We ran GGA-PBEsol on NaLiCd₃O₄ in Cm and found that its cell volume V (18 atoms) is 251.4 Å³ and its volume per atom is 13.97 Å³. When BeHg3TeS3 in R3m is calculated with GGA-PBEsol, the cell volume V (hexagonal axes) is 577.2 Å³, the number of formula units Z is 3 and the volume per atom is 24.05 Å³. We ran OFR2 on V₂CrFe in Fm-3m and found that its cell volume V (Z = 4) is 185.7 Å³ and its volume per atom is 11.61 Å³. When CdNb₂O₆ (cadmium metaniobate) in C2/m is calculated with GGA-PBEsol, the cell volume V (18 atoms) is 236.3 Å³. When Sc₂BiSb in P-6m2 is calculated with MACE-MPA-0 (machine-learned potential), the cell volume V (Z = 4) is 426.3 Å³ and the volume per atom is 26.64 Å³. When 3C-silicon carbide in F-43m is calculated with PW91, the cell volume V is 85.40 Å³ and the number of atoms in the cell is 8. We ran r2SCAN+rVV10 on Al₂GeSe in I-42d and found that its cell volume V is 375.2 Å³ and its number of atoms in the cell is 16. When K₂GaAlO₄ in I-4 is calculated with LDA, the cell volume V is 225.1 Å³ and the number of formula units Z is 2.